Simulation summary

r2SCAN meta-GGA predicts that SrAl3CmO7 (space group Cmm2) has an electron density of states mass of 0.46 m_e, an effective density of conduction states at 300 K of 7.8e+18 per cm³, a distance to the next conduction band of its spin of 0.30 eV, a hole mass of 33 m_e, a hole density of states mass of 22 m_e and an effective density of valence states at 300 K of 2.5e+21 per cm³.